Formula	Symmetry	Method	Ferroelectric switching barrier (upper bound) [meV atom⁻¹]	Upper limit on the depth of the polar energy well [meV atom⁻¹]	Upper bound on the ideal switching field [MV/cm]	Energy difference ΔE (non-polar reference minus polar structure) [meV atom⁻¹]
CH6ClN2NaO2	Pmn2_1	r2SCAN+rVV10	144	144	277	144